Simulation summary

At the DFT-r2SCAN level, a (10$\bar{1}$1) slab of hexagonal CPbZr$_{2}$ (P6$_{3}$/mmc) (top layer Zr, then C and, on the other side, top layer Pb, then Zr and C) shows a mean surface energy of 1.63 J/m² and a mean tensile surface stress averaged over directions of 2.2 N/m.
According to DFT-HSE06, a (100) slab of monoclinic CrFe$_{2}$Pd$_{8}$ (C2/m) (13.2 Å film) (remark: not the ground state) has a net moment of 1.15 μB per atom.
According to DFT-HSE06, a (101) slab of orthorhombic AsBiS$_{3}$ (Pnma) (top layer S, then AsS and S, from the bulk band edges) has a surface electron affinity of 4.90 eV.
At the HSE06+D3 level, trigonal Hf$_{2}$SSe$_{5}$Sn (P3m1) (+2% biaxial strain in the (0001) plane) shows a volume of 26.3 Å³ per atom.
According to DFT-r2SCAN, orthorhombic N$_{2}$SiTi$_{4}$ (Cmcm) has a states at the Fermi level per eV per atom of its element (Ti 3d) of 0.79, a states at the Fermi level per eV per atom of its element (Si 3p) of 0.10 and a states at the Fermi level per eV per atom of its element (N 2p) of 0.062.
According to DFT-r2SCAN, cubic Cr$_{2}$VW (F$\bar{4}$3m) has a spin polarisation at Fermi level of -1 %.
According to r2SCAN with HSE06 band edges, a phosphorus atom occupying a nitrogen lattice site in cubic zirconium(IV) nitride (in equilibrium with the phases into which the crystal would decompose) has a formation energy with Fermi level at valence band top (charge +2) of 4.40 eV, a formation energy with Fermi level at valence band top (charge +1) of 5.74 eV and a formation energy with Fermi level at valence band top (charge 0) of 5.62 eV.
According to r2SCAN+rVV10, Tl2Mn2TiTe6 (C2/m) has a field gradient Vzz (Tl) of -8.34 ×10²¹ V/m², a field gradient's asymmetry (Tl) of 0.38, a field gradient Vzz (Mn) of 0.61 ×10²¹ V/m², a field gradient's asymmetry (Mn) of 0.76, a quadrupole coupling size (Mn) of 4.89 MHz and a highest NQR line (Mn) of 1.34 MHz.
According to PBEsol+SOC, CsCl-type TmCd (Pm-3m) has a net moment of 0.57 μB per atom.
According to DFT-r2SCAN, Ca5Se4Te (I4/m) (-3% biaxial strain in the (001) plane, other dimensions held) has an energy relative to the unstrained cell of 22.11 meV/atom and a mean in-plane stress, positive in tension of -4.692 GPa.
At the r2SCAN+SOC level, cubic HfMo$_{4}$Sc (F$\bar{4}$3m) (at 2.5 GPa) shows a volume of 17.7 Å³ per atom.
According to DFT-r2SCAN, Er2RuIn (P4/mmm) has a plasma frequency of 4.51 eV, a rms Fermi velocity of 6.91 ×10⁵ m/s, a resistivity times mean free path of 17.1 ×10⁻¹⁶ Ω m², a lowest plasma frequency of 4.09 eV, a highest plasma frequency of 5.25 eV and a resistivity times mean free path along best axis of 12.5 ×10⁻¹⁶ Ω m².
According to DFT-r2SCAN, orthorhombic Al$_{6}$MgNi$_{5}$ (Cmmm) has an absorption of a small sphere in water (400 to 700 nm) of 16 μm²/μm³ and an absorption of a small sphere in water (700 to 1350 nm) of 8.5 μm²/μm³.
According to DFT-HSE06, orthorhombic FH$_{5}$NO$_{4}$PSn (Pnma) has a calculated band gap of 3.68 eV.
At the r2SCAN+rVV10 level, orthorhombic Si$_{2}$N$_{2}$O(010) covered by bcc Na(110), coincidence cell 3 shows a shortest distance across of 2.25 Å and an interface dipole of -1.25 eV.
According to r2SCAN+rVV10, triclinic C$_{26}$H$_{24}$CoN$_{10}$O$_{4}$S$_{4}$ (P$\bar{1}$) has a magnetisation of 0.049 T.
According to r2SCAN+rVV10, tetragonal BaGa$_{2}$Te$_{4}$ (I422) has a distance to the next valence band of 0.00 eV.
According to r2SCAN+rVV10, cubic CaHgNaSb (F$\bar{4}$3m) has an energy above hull of 4 meV/atom, a cohesive energy of 2.46 eV/atom, a density of 6.04 g/cm³ and a formation energy with spin-orbit coupling of -0.740 eV/atom.
At the DFT-r2SCAN level, tetragonal AuCa$_{2}$Ge$_{4}$Pt$_{3}$ (P$\bar{4}$m2) shows a width of hyperbolic range of 0.00 eV and a mean interband ε2 from 800 to 2500 nm of 39.
At the DFT-r2SCAN level, monoclinic Ga$_{2}$NaO$_{6}$V (C2/c) shows an energy above hull of 58 meV/atom, a cohesive energy of 5.08 eV/atom and a density of 3.89 g/cm³.
At the r2SCAN with HSE06's shift level, amorphous Al57Si33Y10 oxide (remark: a learned potential made the glass) shows a calculated Tauc gap of 6.118 eV and a refractive index at 633 nm of 1.641.
At the r2SCAN+rVV10 level, monoclinic Cs$_{2}$PaPm$_{2}$Se$_{6}$ (C2/m) shows an energy of formation of -1.93 eV per atom.
According to DFT-r2SCAN, orthorhombic Ba$_{2}$O$_{3}$Zr (Immm) has a sunlight absorbed by an opaque piece of 74 %, a daylight through a 10 nm film of 65 %, a width of hyperbolic range of 0.00 eV and a mean interband ε2 from 800 to 2500 nm of 7.6.
At the r2SCAN+U level, monoclinic InO$_{6}$Sr$_{2}$W (P2$_{1}$/c) shows a magnetisation of 0.087 T.